First-principles data

Compound, Symmetry, Case, Method, Remark, Result, experiment
Mo3S4/Si(110) metal-semiconductor junction, -, -, r²SCAN with HSE06 band edges, this method failed its lab check, Schottky barrier to the conduction band 0.18 eV; Schottky barrier to the valence band 0.94 eV, -
NaGaTe2, "C2/c, monoclinic", -, r²SCAN+rVV10, -, crystal density 4.64 g/cm^3; E_hull (compound itself excluded from the hull) 25 meV atom⁻¹; cohesive energy 2.97 eV atom⁻¹, -
1T-ZrS2, "P-3m1, trigonal", -, r²SCAN+rVV10, -, "basal-plane hole effective mass 2.7 m₀; c-axis hole mass m_h,c 0.34 m₀", -
Sc3In3SnSe8, "R-3m, rhombohedral", at 2 GPa, r2SCAN, -, ΔV/V -5.354 %, -
Sr2FePuO6, "P2_1/c, monoclinic", -, r²SCAN+U, -, Fe local moment 3.98 μ_B; Pu local moment 2.92 μ_B, -
Al4GeO8, "C2/m, monoclinic", -1% uniaxial strain along [100], HSE06, -, calculated minimum vertical band gap 6.025 eV, -
Cu3VTe4, "P-42m, tetragonal", -, r²SCAN+rVV10, -, crystal density 6.36 g/cm^3; E_hull (compound itself excluded from the hull) 58 meV atom⁻¹; cohesive energy 3.64 eV atom⁻¹, -
ScThO3, "Pnma, orthorhombic", -, r²SCAN+rVV10, -, volume 13.3 Å³ per atom, -
HfTi5GaBiH2, "P4/mmm, tetragonal", -, PBEsol, -, crystal density 8.16 g/cm^3; density of states at the Fermi level 1.17 per eV per atom, -
Pd8AgGa2(110) surface, "C2/m, monoclinic", 11.4 Å film, r²SCAN-L, doubtful: it includes the strain energy of another functional's geometry, surface formation energy 1.43 J/m^2, -
"amorphous SnO2–ZnO–ZrO2–WO3 (54 mol% SnO2, 23 mol% ZnO, 14 mol% ZrO2, 9 mol% WO3)", -, -, r²SCAN+rVV10, a learned potential made the glass, volumetric mass density 6.26 g/cm^3, -
KYSiS4, "P2_1, monoclinic", -, r2SCAN, -, "highest lattice vibrational frequency 595 1/cm; ω_LO,max at Γ 594 1/cm; average phonon frequency ⟨ω⟩ 228 1/cm; Debye temperature from the first moment of the phonon density of states 437 K; largest phonon DOS gap 92 1/cm; zero-point vibrational energy 42.4 meV atom⁻¹", -
Ca2ScUS6, "P2_1/c, monoclinic", -, r2SCAN, -, distance to the convex hull 26 meV atom⁻¹; cohesive energy 5.20 eV atom⁻¹; crystal density 4.00 g/cm^3; E_form (SOC) -2.076 eV atom⁻¹, -
ilmenite-type ZnGeO3, R-3, +1.2% biaxial strain in the (0001) plane, rigid-ion Morse (force field), -, volume 9.9 Å³ per atom, -
InSbSe3, Cmc21, -, r²SCAN with spin–orbit coupling, "The undoped crystal's own electrons and holes change the coefficient by 10 μV/K or more up to 10¹⁸ per cm³ at 600 K and up to 10¹⁹ at 900 K, and the second set's often at heavier doping and lower temperature too. Those values, of which some even have their sign reversed, hang on the gap, and on giving electrons and holes the same relaxation time. r2SCAN usually makes a gap too narrow. HSE06 gives these bands a gap of 0.58 eV", "S (undoped, τ ∝ 1/DOS, 300 K) -431 uV/K; S (undoped, τ ∝ 1/DOS, 600 K) -250 uV/K; S (undoped, τ ∝ 1/DOS, 900 K) -184 uV/K", -
ordered BeI0.5Cl1.5, "Cm, monoclinic", -, r²SCAN+rVV10, -, distance to the convex hull 30 meV atom⁻¹; cohesive energy 3.61 eV atom⁻¹; crystal density 2.68 g/cm^3; E_form (SOC) -1.408 eV atom⁻¹, -
Sr3AuGa3Ge2, "P-62m, hexagonal", -, r2SCAN, -, compression modulus 54 GPa, -
MgAl2C2(0001) [P-3m1] deposited on PoO2(111) [Fm-3m], -, -, r²SCAN+rVV10, -, work of interfacial separation 1.23 J/m^2; shortest film–substrate distance 1.88 Å, -
Cu2FeSiS4, "I-42m, tetragonal", -, PBEsol+DMFT, not the ground state, highest long-lived on-site d-electron moment in the paramagnetic (PM) phase 3.787 μ_B; maximum instantaneous local moment of a d shell 3.823 μ_B, -
CuCrO2, "Cmcm, orthorhombic", "Pb atom occupying a Cu lattice site (Pb_Cu), 1 in 8", HSE06, doubtful, calculated max. energy gap near E_F 0.876 eV; net magnetic moment of the simulation cell (spin only) 0.000 μ_B; highest spin magnetic moment among all atomic sites 2.831 μ_B, undoped CuCrO2 (R-3m): band gap = 3.2 eV
CaMgTi4O10, "Amm2, orthorhombic", -1% uniaxial strain along [001], r²SCAN+D3(BJ), -, calculated minimum vertical band gap 3.229 eV, -
Sr4Zn2AlSi5, P-6m2, "Hg substituting for Zn, 1 in 6", r²SCAN+SOC, "doubtful: the cells may differ in a second way, such as a distortion that only some of them made, so their differences needn't come from the stated change", density of states within about 0.4 eV of the Fermi energy 0.349 states/eV per atom, -
amorphous SnO2-In2O3-ZnO (molar ratio 76.1:13.6:10.2), -, -, r²SCAN+rVV10, a learned potential made the glass; this method failed its lab check; its conductivities tend to be low, "thermal conductivity (Allen-Feldman, 100 K) 0.434 W/(m K); thermal conductivity (Allen-Feldman, 150 K) 0.577 W/(m K); thermal conductivity (Allen-Feldman, 200 K) 0.677 W/(m K); thermal conductivity (Allen-Feldman, 250 K) 0.747 W/(m K); thermal conductivity (Allen-Feldman, 400 K) 0.856 W/(m K); thermal conductivity (Allen-Feldman, 500 K) 0.889 W/(m K)", -
CoPdAs4, "P2/m, monoclinic", -, r2SCAN, -, compression modulus 130 GPa, -
HfNiAuAl, "P-3m1, trigonal", -, r2SCAN, -, D(E_F) 0.43 per eV per atom, -
Sr8Sb4OF2, I4/mmm, -, r²SCAN with spin–orbit coupling, -, "a-axis Seebeck coefficient α_a (undoped, T = 600 K) -168 uV/K; a-axis Seebeck coefficient α_a (undoped, T = 900 K) -126 uV/K; thermoelectric power of the undoped crystal parallel to the c axis at 600 K -969 uV/K; thermoelectric power of the undoped crystal parallel to the c axis at 900 K -646 uV/K", -
ScWN3, "P2_1/m, monoclinic", -, r2SCAN, -, average electron effective mass 0.54 m₀, -
ZrFe4B2, "P4_2/mnm, tetragonal", -, r2SCAN, -, EFG tensor eigenvalue V_zz for Zr -4.59 ×10²¹ V/m²; η_Q(Zr) 0.74; Zr quadrupolar coupling magnitude 19.5 MHz; frequency of the uppermost Zr NQR line 5.39 MHz; EFG tensor eigenvalue V_zz for Fe -3.93 ×10²¹ V/m²; η_Q(Fe) 0.50, -
ZnSiO3, "Amm2, orthorhombic", on the lattice of ZnGeO3, SOGGA, -, calculated minimum vertical band gap 2.555 eV, -
Ba6Au5Sn, Immm, -, r2SCAN, -, volume-normalised absorption cross-section of a small spherical particle in water over 400–700 nm 32 μm²/μm³; volume-normalised absorption cross-section of a small spherical particle in water over 700–1350 nm 8.7 μm²/μm³, -
MgSe(100) [Fm-3m] deposited on DyNiSb(100) [F-43m], -, -, r²SCAN+rVV10, -, work of interfacial separation 1.18 J/m^2; shortest film–substrate distance 2.48 Å; interface dipole -0.551 eV, -
Cd3STe2, "Imm2, orthorhombic", -1% biaxial strain in the (001) plane, WC, -, average electron effective mass 0.07 m₀, -